Q: What does r2SCAN + SOC give for Cu2CdGeSe4 in Pc (remark: The undoped crystal's own electrons and holes change the coefficient by 10 μV/K or more up to 10¹⁸ per cm³ at 300 K, up to 10¹⁹ at 600 K and up to 10²⁰ at 900 K, and the second set's often at heavier doping and lower temperature too. Those values, of which some even have their sign reversed, hang on the gap, and on giving electrons and holes the same relaxation time. r2SCAN usually makes a gap too narrow. HSE06 gives these bands a gap of 0.85 eV)?
A: The undoped Seebeck coefficient (third, 300 K) is -269 μV/K, the undoped Seebeck coefficient (third, 600 K) is -154 μV/K and the undoped Seebeck coefficient (third, 900 K) is -114 μV/K.